Compound, Space group, Functional, Remark, Result
Cs4OsO4, "I4/m, tetragonal", r²SCAN, -, net magnetic moment per f.u. 0.00 Bohr magnetons
Na3Au3Sb2, R-3m, r2SCAN+rVV10, -, net moment 0.00 μB/formula unit
Zn5SeS4, "I-4, tetragonal", HSE06, -, net magnetic moment per f.u. 0.00 Bohr magnetons
WO3, Pnma, r²SCAN, -, net moment per formula unit 0.00 μB
Zn3ZrTi2N6, Pna21, r2SCANh, -, magnetic moment 0.00 μB/formula unit
Li2VN2, "Ibam, orthorhombic", r²SCAN, -, total magnetic moment 0.00 μB per formula unit
Pb2IF3, "Cmcm, orthorhombic", r²SCAN, -, net moment 0.00 μB/formula unit
Al7ZrTi8N16, P-1, r²SCAN, -, magnetic moment per formula unit 0.00 μB
BiOsO4, "C2/c, monoclinic", r²SCAN, -, magnetic moment 0.00 μB/formula unit
infinite-layer BaFeO2, -, r2SCAN+U, -, magnetic moment per formula unit 0.00 μB
Li5CSe2, "C2/m, monoclinic", r²SCAN, -, total magnetic moment 0.00 μB/formula unit
PbMnBr2I2, "C2/m, monoclinic", rVV10, another spin order may be lower, net magnetic moment 5.00 μB/formula unit